* trigonal tellurium (No. 152): MACE-MPA-0 (machine-learned potential) (remark: doubtful: it relaxed to a cell whose proportions differ from the given one's by over 8%) unit cell volume (3 atoms) 97.83 Å³
* SrCaSn2O6 (No. 225): MACE-MPA-0 (machine-learned potential) conventional cell volume 546.7 Å³, number of formula units Z 4, volume per atom 13.67 Å³
* VMo4Si3 (No. 140): r2SCAN meta-GGA unit cell volume 444.2 Å³, number of formula units Z 4
* Cu2NiSn (No. 216): DFT (PBEsol) conventional cell volume (Z = 4) 212.7 Å³
* NbCl5 (P63/mmc): r2SCAN+D3(BJ) (remark: doubtful: two programs disagree under rev-vdW-DF2) cell volume (12 atoms) 368.6 Å³, volume per atom 30.72 Å³
* RhPtAl2 (No. 47): DFT-LDA unit-cell volume 54.03 Å³, number of atoms in the cell 4
* AIS (No. 115): SevenNet-l3i5 (machine-learned potential) conventional cell volume (4 atoms) 101.0 Å³
* ZrHfSi4 (No. 12): DFT (PBEsol) unit cell volume (24 atoms) 386.7 Å³
* YTh2H6 (P-3m1): DFT (PBEsol) volume of the conventional unit cell 114.3 Å³, number of atoms in the cell 9
* hcp elemental silver (No. 194): WC unit cell volume (2 atoms) 33.42 Å³
* niobium phosphide (No. 109): RPBE unit cell volume 130.1 Å³, number of atoms in the cell 8, volume per atom 16.26 Å³
* TiCo (No. 221): DFT (PBE) (remark: not the ground state) unit cell volume 26.60 Å³, number of atoms in the cell 2
* Ti3MoRu3Co (No. 99): HSE06 hybrid DFT unit cell volume 113.0 Å³, number of formula units Z 1
* NaTlHfF6 (No. 163): r2SCAN meta-GGA unit cell volume (18 atoms) 337.1 Å³, volume per atom 18.73 Å³
* lanthanum lutetium oxide (No. 11): DFT (PBE) unit cell volume (10 atoms) 146.0 Å³
* Pb5Se4Te (R3m): DFT (PBEsol) cell volume (hexagonal axes) 1135 Å³, number of atoms in the cell 30
* Nb2Zn (No. 140): r2SCAN+D3(BJ)-ATM unit-cell volume 198.9 Å³, number of atoms in the cell 12, volume per atom 16.57 Å³
* GdMo5O8 (No. 14): r2SCAN+U volume of the conventional unit cell 710.6 Å³, number of atoms in the cell 56
* potassium lanthanum fluoride (No. 187): SevenNet-0 (machine-learned potential) volume of the conventional unit cell 86.89 Å³, number of formula units Z 1, volume per atom 14.48 Å³
* Zr2CoFeIn (Cmmm): DFT (PBE) unit cell volume (20 atoms) 350.3 Å³, volume per atom 17.52 Å³
* RbGdCdTe3 (No. 63): r2SCAN+rVV10 unit cell volume 851.5 Å³, number of atoms in the cell 24
* Li2Pd3O7 (No. 2): r2SCAN meta-GGA volume of the unit cell (24 atoms) 266.4 Å³
* Ba3Sc2O7 (I4/mmm): r2SCAN meta-GGA unit-cell volume 378.0 Å³, number of formula units Z 2, volume per atom 15.75 Å³
* Sr4Pt2Cd6AlGa7 (I-42m): HSE06 hybrid DFT cell volume V 923.0 Å³, number of formula units Z 2, volume per atom 23.07 Å³